Simulation summary

Within MACE-MPA-0 (machine-learned potential), wurtzite SiGe is found to have a unit cell volume of 87.48 Å³ and a number of atoms in the cell of 4.

Within SG4, Cd$_3$SnPb$_2$As$_3$Sb$_3$ (#8) is found to have a conventional cell volume (24 atoms) of 759.1 Å³.

Within r2SCAN, yttrium nickel silicide (YNi$_2$Si$_2$) (#129) is found to have a unit cell volume of 294.2 Å³, a number of atoms in the cell of 20 and a volume per atom of 14.71 Å³.

Within BLYP, VTiO4 (Cmmm) is found to have a unit-cell volume of 127.9 Å³ and a number of atoms in the cell of 12.

Within HSE06, Sc2GeTe (P63/mmc) is found to have a conventional cell volume (Z = 2) of 186.4 Å³ and a volume per atom of 23.30 Å³.

Within HSE06, calcium cobalt silicide (CaCo$_2$Si$_2$) (#139) is found to have a unit cell volume of 146.4 Å³ and a number of atoms in the cell of 10.

lanthanum tungsten molybdenum nitride (La$_2$WMoN$_6$) (#7) was studied in r2SCAN, where its conventional cell volume equals 262.4 Å³ and its number of formula units Z equals 2.

Within r2SCAN, barium palladium silicide (BaPd$_2$Si) (#62) is found to have a cell volume V of 371.8 Å³ and a number of atoms in the cell of 16.

cesium titanium oxide (CsTiO$_2$) (#1) was studied in HSE06, where its unit-cell volume (16 atoms) equals 313.4 Å³.

Within LDA, ZrSSe (#12) is found to have a unit cell volume (12 atoms) of 269.3 Å³ and a volume per atom of 22.45 Å³.

Mg$_2$SeTe (#123) was studied in PBEsol, where its unit-cell volume equals 92.51 Å³, its number of formula units Z equals 1 and its volume per atom equals 23.13 Å³.

Co2PtNi (Pmmm) was studied in PBEsol, where its cell volume (Z = 1) equals 46.91 Å³ and its volume per atom equals 11.73 Å³.